Simulation summary

Co2O10P3 in C2/c | r2SCAN+U | computed smallest direct band-gap energy E_g,dir 0.09 eV
FeRh3 in Cmmm | r2SCAN | minimum Fe–Rh interatomic distance 2.66 angstrom | nearest-neighbour Rh–Rh distance 2.66 angstrom
GaN | r2SCAN | powder SHG coefficient 2.33 pm/V | largest second-harmonic generation d coefficient for all-parallel polarisations 3.55 pm/V | Miller's delta 0.027 pm/V
C15 Zn2Zr (110) surface, top layer a half layer of Zn, then ZrZn | r2SCAN | WF 4.21 eV
Cu2In2SeS3 in C2, (20-1) surface, ending in Cu over Se, from the bulk band edges | r2SCAN | valence band maximum below the vacuum level 5.10 eV
Ag5Au6Mn in Immm | r2SCAN | main component V_zz of the EFG tensor at Mn -1.42 ×10²¹ V/m² | electric field gradient asymmetry η at the manganese nucleus 0.33 | Mn quadrupolar coupling constant C_Q (absolute value) 11.3 MHz | highest NQR transition frequency for Mn 3.33 MHz
MnCo2Ge in Fm-3m, at 2.5 GPa | r2SCAN | minimum optical phonon frequency ω_min at the Γ point (imaginary modes negative) 228.0 cm⁻¹
C12H15ClN4O7 in P-1 | HSE06 | computed smallest direct band-gap energy E_g,dir 2.28 eV | computed electronic band gap E_g with SOC included 2.29 eV